With r2SCAN, we obtain for triclinic Na<sub>2</sub>CaP<sub>2</sub>O<sub>7</sub>(001) surface in P-1, no. 2 (NaO termination above O) a calculated E<sub>gap</sub> at the surface of 5.25 eV. With r2SCAN, we obtain for hexagonal Nd<sub>3</sub>CuGeS<sub>7</sub>(10-10) surface in P6<sub>3</sub>, no. 173 (S termination above S and Nd) (remark: 4f levels left out) a calculated E<sub>gap</sub> at the surface of 1.93 eV. With r2SCAN, we obtain for the (110) surface of chalcopyrite BeSiAs2 in I-42d (ending in BeSiAs2 over BeSiAs2) a calculated E<sub>gap</sub> at the surface of 0.60 eV. Calculations on the (010) surface of Sr3IrO6 in P21/c (ending in O over O and SrO) with r2SCAN yield a calculated E<sub>gap</sub> at the surface of 0.55 eV. With r2SCAN, we obtain for monoclinic Ca<sub>2</sub>RhNbO<sub>6</sub>(010) surface in P2<sub>1</sub>/c, no. 14 (a half-occupied layer of O termination above a half-occupied layer of O, Ca, O, RhNb, O, Ca, 2 O, 2 O and Ca) a calculated E<sub>gap</sub> at the surface of 0.45 eV. With r2SCAN, we obtain for monoclinic Ba<sub>2</sub>InSn(100) surface in P2<sub>1</sub>/m, no. 11 (Sn termination above Ba) a calculated E<sub>gap</sub> at the surface of 0.00 eV. Calculations on the (10-11) surface of SrMg2As2 in P-3m1 (ending in Mg over As) with r2SCAN+rVV10 yield a calculated E<sub>gap</sub> at the surface of 1.70 eV. With r2SCAN, we obtain for orthorhombic SrFe<sub>2</sub>OS<sub>2</sub>(031) surface in Pmmn, no. 59 (a half-occupied layer of O termination above 2 S) a calculated E<sub>gap</sub> at the surface of 0.00 eV. With r2SCAN, we obtain for tetragonal Zr<sub>2</sub>FePdBi<sub>2</sub>(110) surface in I-42d, no. 122 (Zr<sub>2</sub>FePdBi<sub>2</sub> termination above Zr<sub>2</sub>FePdBi<sub>2</sub>) a calculated E<sub>gap</sub> at the surface of 0.31 eV. With r2SCAN, we obtain for orthorhombic SrTiO<sub>3</sub>(121) surface in Imma, no. 74 (O termination above SrTiO) a calculated E<sub>gap</sub> at the surface of 2.31 eV. With r2SCAN, we obtain for monoclinic SrSnSiO<sub>5</sub>(130) surface in C2/c, no. 15 (2 O termination above O) a calculated E<sub>gap</sub> at the surface of 1.55 eV. Calculations on orthorhombic Ni<sub>3</sub>V<sub>2</sub>O<sub>8</sub>(010) surface in Cmce, no. 64 (a half-occupied layer of O termination above NiVO<sub>2</sub>) with r2SCAN+U yield a calculated E<sub>gap</sub> at the surface of 2.41 eV. With r2SCAN, we obtain for cubic Mg<sub>2</sub>Si(110) surface in Fm-3m, no. 225 (a half-occupied layer of Mg<sub>2</sub>Si termination above Mg<sub>2</sub>Si) a calculated E<sub>gap</sub> at the surface of 0.44 eV. Calculations on tetragonal CaSiP<sub>2</sub>(101) surface in I-42d, no. 122 (a half-occupied layer of P termination above Ca) with r2SCAN yield a calculated E<sub>gap</sub> at the surface of 0.90 eV. Calculations on monoclinic Ba<sub>7</sub>B<sub>4</sub>S<sub>13</sub>(001) surface in C2/c, no. 15 (a half-occupied layer of S termination above S) with r2SCAN+rVV10 yield a calculated E<sub>gap</sub> at the surface of 2.29 eV. Calculations on triclinic Na<sub>3</sub>CoO<sub>3</sub>(100) surface in P-1, no. 2 (Na termination above Na and 2 O) with r2SCAN+U yield a calculated E<sub>gap</sub> at the surface of 2.21 eV. Calculations on monoclinic C<sub>4</sub>H<sub>6</sub>Mn<sub>2</sub>O<sub>6</sub>(10-2) surface in P2<sub>1</sub>/c, no. 14 (H termination above O) with r2SCAN+U+rVV10 yield a calculated E<sub>gap</sub> at the surface of 3.17 eV. With r2SCAN, we obtain for the (011) surface of MgSn2F6 in P21/c (ending in Sn over F) a calculated E<sub>gap</sub> at the surface of 3.78 eV.